DFT results

1. Ba$_8$Ag$_5$Au (space group I$\bar{4}$, No. 82): DFT-r2SCAN plasma frequency 1.90 eV, v$_F$,rms 2.24 ×10⁵ m/s, interconnect figure of merit ρλ 32.6 ×10⁻¹⁶ Ω m², ħω_p,min 1.89 eV, max. plasma freq. 1.90 eV, resistivity × MFP along the best axis 32.4 ×10⁻¹⁶ Ω m²
2. Sr$_2$PtTiO$_6$ (space group I4/m, No. 87): r2SCAN + spin-orbit coupling (remark: The undoped crystal's own electrons and holes change the coefficient by 10 μV/K or more up to 10¹⁸ per cm³ at 900 K, and the second set's often at heavier doping and lower temperature too. Those values hang on the gap, and on giving electrons and holes the same relaxation time. r2SCAN usually makes a gap too narrow. HSE06 gives these bands a gap of 2.48 eV) undoped Seebeck coefficient at 600 K -839 uV/K, undoped Seebeck coefficient at 900 K -595 uV/K
3. Cr$_5$NiIr$_6$ (space group Immm, No. 71): DFT-r2SCAN formation energy per atom -0.2 eV atom⁻¹
4. Tl$_3$TbBi$_2$Se$_6$ (space group C2/m, No. 12): r2SCAN+rVV10 conduction-band effective mass 0.25 m_e
5. Sr$_4$InP (space group C2/c, No. 15): DFT-r2SCAN C$_{46}$ 7.1 GPa
6. MgPt2In (space group I4/mmm), -3% biaxial strain in the (001) plane: DFT-PBEsol (remark: without LO-TO splitting) highest-frequency Γ mode without LO–TO splitting 310 cm^-1
7. BaAu$_2$SnSe$_4$ (space group Ama2, No. 40): r2SCAN+rVV10 n(Sn 5p) per atom summed over filled states 2.1, n(Se 4p) per atom summed over filled states 4.7, occupied Se 4p band center relative to the valence band maximum -3.45 eV
8. ZnInGaTe$_2$Se$_2$ (space group C2, No. 5): r2SCAN+rVV10 shear modulus G 20.7 GPa, Young's modulus 52.6 GPa, negative ratio of transverse to axial strain 0.27, volumetric mass density 5.47 g/cm3, B 37.8 GPa, universal elastic anisotropy index 1.0
9. HfV$_2$In (space group P4/mmm, No. 123), cell parameters taken from HfZr$_2$In: DFT-PBEsol c$_{13}$ 28.14 GPa, c$_{33}$ 60.48 GPa, c$_{44}$ 34.23 GPa, largest local spin magnetic moment μ$_{spin}$ 1.274 μB, ν$_H$ 0.156, polycrystalline P-wave velocity 2.648 km s⁻¹
10. KNaCuP (space group P2$_1$/m, No. 11): DFT-r2SCAN calculated direct gap E$_g$^dir 1.25 eV
11. NiPt6Au (space group P4/mmm): DFT-r2SCAN g(E$_F$) 0.94 per eV per atom
12. InSi$_6$Te$_8$ (space group R$\bar{3}$, No. 148): r2SCAN+rVV10 sliding barrier ΔE$_{slide}$ 7.95 meV Å⁻², interlayer slip barrier (harder-to-shear interface if there are two) 7.95 meV Å⁻²
13. a-Si$_{0.75}$Y$_{0.25}$O$_{1.483}$N$_{0.262}$: a learned potential specific mass 3.136 g/cm3, number density of atoms 73.358 atoms/nm³, average cation coordination number 4.588
14. Sr$_7$Sn$_3$O$_2$ (space group Cmmm, No. 65): DFT-r2SCAN interband contribution to ε$_2$ at 0.5 eV 23, interband contribution to ε$_2$ at 0.75 eV 9.4, interband contribution to ε$_2$ at 1 eV 6.4, interband contribution to ε$_2$ at 1.25 eV 8.4, interband contribution to ε$_2$ at 1.5 eV 11, interband contribution to ε$_2$ at 2 eV 9.7
15. GdAmV$_2$O$_8$ (space group I$\bar{4}$m2, No. 119): DFT-r2SCAN n(Gd 5d) per atom summed over filled states 1.1, occupied Gd 5d band center relative to the valence band maximum -4.63 eV, n(Gd 4f) per atom summed over filled states 7.1, occupied Gd 4f band center relative to the valence band maximum -4.11 eV, n(Am 6d) per atom summed over filled states 1.1, occupied Am 6d band center relative to the valence band maximum -4.70 eV
16. Mg$_6$S$_5$Se (space group P$\bar{3}$m1, No. 164): r2SCAN+SOC formation energy per atom -1.6 eV atom⁻¹
17. La2SbTe (space group Pmmn), 121Sb Mössbauer spectrum: r2SCAN+rVV10 Sb IS vs. InSb 1.18 mm/s, quadrupolar coupling constant at the Sb nucleus -0.98 mm/s, zz component of the Sb electric-field-gradient tensor in its principal axis system 2.24 ×10²¹ V/m², EFG asymmetry parameter η at the Sb site 0.69
18. La$_2$MnNi$_3$As$_4$ (space group P$\bar{4}$m2, No. 115): DFT-r2SCAN N_5d(E$_F$) of La in states/(eV·La atom) 0.23, N_4f(E$_F$) of La in states/(eV·La atom) 0.075, N_3d(E$_F$) of Mn in states/(eV·Mn atom) 0.41, N_3d(E$_F$) of Ni in states/(eV·Ni atom) 0.52, N_4s(E$_F$) of As in states/(eV·As atom) 0.033, N_4p(E$_F$) of As in states/(eV·As atom) 0.23
19. LiPd$_2$In (space group I4/mmm, No. 139): DFT-r2SCAN plasma frequency 6.89 eV, v$_F$,rms 11.2 ×10⁵ m/s, interconnect figure of merit ρλ 11.9 ×10⁻¹⁶ Ω m², ħω_p,min 5.92 eV, max. plasma freq. 8.50 eV, resistivity × MFP along the best axis 7.87 ×10⁻¹⁶ Ω m²
20. YAgSe$_2$ (space group C2/m, No. 12), -0.5% biaxial strain parallel to (010): SevenNet-l3i5 (machine-learned potential) average volume per atom 26 A^3/atom
21. MgGeP$_2$ (space group I$\bar{4}$2d, No. 122): optB88-vdW (remark: doubtful: it includes the strain energy of another functional's geometry) formation energy per atom -0.4 eV atom⁻¹
22. CrGePO (space group P4/nmm, No. 129): DFT-r2SCAN mean atoms-in-molecules (AIM) basin volume for Cr 12.6 Å³, mean atoms-in-molecules (AIM) basin volume for Ge 17.7 Å³, mean atoms-in-molecules (AIM) basin volume for P 23.9 Å³, mean atoms-in-molecules (AIM) basin volume for O 14.8 Å³
23. TaAsPCl$_{13}$ (space group Cmc2$_1$, No. 36): r2SCAN+rVV10 average volume per atom 28 A^3/atom
24. YThB$_5$ (space group Pnma, No. 62): DFT-r2SCAN volumetric mass density 6.86 g/cm3, energy above the convex hull of competing phases 9 meV/atom, cohesive energy 6.48 eV atom⁻¹, density of states at the Fermi level 0.21 per eV per atom
25. WS$_2$ (space group P$\bar{6}$m2, No. 187), W monovacancy, 2h position, fractional coordinates 1/3, 2/3, 0.32, in the growth environment where the defect forms most easily: r2SCAN+rVV10 with HSE06 band edges (remark: further charges may be stable) formation energy (charge +1, Fermi level at VBM) 4.25 eV, formation energy (charge 0, Fermi level at VBM) 4.15 eV, formation energy (charge -1, Fermi level at VBM) 4.61 eV, formation energy (charge -2, Fermi level at VBM) 5.63 eV
26. Zr3Ni2Zn3 (space group P-62m): DFT-r2SCAN hyperbolic window width 0.00 eV, mean ε2 over 800–2500 nm (interband only, no Drude term) 35
27. RuCu3Al3 (space group R3m): DFT-r2SCAN average volume per atom 13 A^3/atom
28. AuCu$_3$ (space group Pmmm, No. 47): EAM (force field) min. optical phonon freq. at Γ (imag. as negative) 89.09 cm^-1
29. ZrAs2O6F2 (space group P-3m1): rVV10 min. optical phonon freq. at Γ (imag. as negative) -42.49 cm^-1
30. ordered Mg$_{0.5}$Hg$_{0.5}$S (space group P3m1, No. 156): DFT-r2SCAN (remark: without LO-TO splitting) highest-frequency Γ mode without LO–TO splitting 327 cm^-1
31. RuB (space group P-6m2), +1.6% uniaxial strain along [11-20]: DFT-r2SCAN mean lateral strain ε$_{lat}$ -0.365 %
32. InMo$_3$Te$_3$ (space group P6$_3$/m, No. 176): r2SCAN+rVV10 lattice vibrational free energy at 50 K 25 meV/atom, lattice vibrational free energy at 100 K 18 meV/atom, lattice vibrational free energy at 200 K -7 meV/atom, lattice vibrational free energy at 298 K -43 meV/atom, lattice vibrational free energy at 600 K -199 meV/atom, lattice vibrational free energy at 1000 K -465 meV/atom